| Crystal | Symmetry | Theory | Result |
|---|---|---|---|
| Lu3NiRh2 | P4/mmm | DFT (r2SCAN) | mean Bader charge (Lu) 1.50 e; mean Bader charge (Ni) -1.36 e; mean Bader charge (Rh) -1.57 e |
| GaSbO4 | P21/c | DFT (r2SCAN) | mean Bader charge (Ga) 2.06 e; mean Bader charge (Sb) 3.12 e; mean Bader charge (O) -1.29 e |